1. Fe2Ni3Co in No. 10: r2SCAN (remark: another spin order may be lower) magnetic moment per formula unit 9.84 μB
2. ScHfRuCo in P4mm: r2SCAN (remark: doubtful) magnetic moment 0.41 μB/formula unit
3. PtPd3CoMo5 in No. 25: PBEsol total spin moment 0.14 μB/formula unit
4. NdHg in Pm-3m: MVS net moment per formula unit 3.89 μB
5. IrGe in No. 62: r2SCAN total magnetic moment per formula unit 0.00 μB
6. Pd2TlS3 in No. 164: r2SCAN total spin moment 0.00 μB per formula unit
7. MoReSe4 in P-6m2: LDA magnetic moment per formula unit 0.01 μB
8. BaLaAuTe3 in Cmcm: r2SCAN+rVV10 total magnetic moment 0.00 μB/formula unit
9. Gd2GeWO8 in No. 82: r2SCAN total magnetic moment 0.00 μB/formula unit
10. Pr2O3 in No. 115: r2SCAN (remark: 4f moments left out) total magnetic moment 0.00 μB per formula unit
11. Mn2K2RbF7 in No. 139: PBE0 (remark: not the ground state) magnetic moment 10.00 μB/formula unit
12. NiNaCl3 in No. 148: WC (remark: another spin order may be lower) net magnetic moment 2.0 μB/formula unit
13. NiCs2As2 in No. 51: r2SCAN total magnetic moment 0.00 μB/formula unit
14. alpha-MoMnO4: r2SCANh total spin moment per formula unit 0.00 μB
15. CoNa3O4 in No. 121: PBE magnetic moment 0.00 μB/formula unit
16. Al5GaO9 in No. 158: r2SCAN magnetic moment 0.00 μB per formula unit
17. Hf2FeLiO6 in No. 146: PBE (remark: another spin order may be lower) magnetic moment per formula unit 5.0 μB
18. κ-AlFe3C in No. 221: PBE net magnetic moment per f.u. 3.03 μ_B
19. TiV2Ta3Ge3 in Amm2: rSCAN (remark: another spin order may be lower) total spin moment 3.25 μB per formula unit
20. Rh4MgSc2Ge3 in No. 115: r2SCAN net moment per formula unit 0.00 μB
21. La2IrSi2 in Pbam: PBE magnetic moment per formula unit 0.00 μB
22. In16AgTi47 in No. 8: r2SCAN (remark: the magnetic order is undecided) total spin moment 0.00 μB/formula unit
23. MnMgSTe in No. 26: r2SCAN (remark: another spin order may be lower) total spin moment per formula unit 5.0 μB
24. Ga2AsTe in P-3m1: r2SCAN+rVV10 magnetic moment per formula unit 0.00 μB